Calculated properties

ZrSi2O6 (C2/c) by r²SCAN => G 57.3 GPa, elastic modulus (E) 144 GPa, Poisson ratio (ν) 0.26, density 3.50 g/cc, K 99.4 GPa, A^U 0.52